Compound; Space group; Method; Unit-cell volume (8 atoms) [Å³]; Volume per atom [Å³]
NiInCo2; Cmmm, #65; MACE-MPA-0 (machine-learned potential); 106.7; 13.33